Simulation summary

monoclinic BiScS3 (10-2) surface in #11, terminated by S (out of ScS), with BiS, Sc (out of ScS) and S beneath
functional: r2SCAN+rVV10
displacement of surface sulfur atoms away from the middle of the slab: 0.25 Å

orthorhombic ScAsS (102) surface in #62, As-terminated, with S beneath
functional: r²SCAN
displacement of surface arsenic atoms away from the middle of the slab: 0.14 Å

monoclinic Zr4N5 (201) surface in #12, N-terminated, with ZrN beneath
functional: r²SCAN
displacement of surface nitrogen atoms away from the middle of the slab: -0.02 Å

orthorhombic RuSi2 (100) surface in #64, Ru-terminated, with 4 Si beneath
functional: r²SCAN
displacement of surface ruthenium atoms away from the middle of the slab: -0.12 Å

α-Cu3V2O8 (010) surface in #2, terminated by a half layer of Cu, with O beneath
functional: r²SCAN
displacement of surface copper atoms away from the middle of the slab: -1.06 Å

monoclinic Sr5Ga6O14 (010) surface in #14, terminated by a half layer of Sr2Ga2O4, with O beneath
functional: r²SCAN
displacement of surface gallium atoms away from the middle of the slab: -0.67 Å
displacement of surface strontium atoms away from the middle of the slab: -0.41 Å

tetragonal ordered RhIn0.75Ga0.25 (100) surface in #123, terminated by a half layer of Rh, with In3Ga beneath
functional: r²SCAN
displacement of surface rhodium atoms away from the middle of the slab: -0.32 Å

GdRhSi in Pnma, (001) surface, ending in Gd over Si
functional: r²SCAN
displacement of surface gadolinium atoms away from the middle of the slab: -0.01 Å

rhombohedral La3MoO6 (10-11) surface in #148, terminated by a half layer of Mo, with O beneath
functional: r2SCAN+U
displacement of surface molybdenum atoms away from the middle of the slab: -0.41 Å

Sc3C in R-3m, (01-12) surface, ending in Sc over ScC
functional: r²SCAN
displacement of surface scandium atoms away from the middle of the slab: -0.18 Å

Sr2MgReO6 in C2/m, (001) surface, ending in half a plane of Mg over O
functional: r²SCAN
displacement of surface magnesium atoms away from the middle of the slab: -0.29 Å

trigonal Sc2AlF9 (01-11) surface in #164, terminated by a half layer of F, with F and Sc2AlF6 beneath
functional: r²SCAN
displacement of surface fluorine atoms away from the middle of the slab: 0.02 Å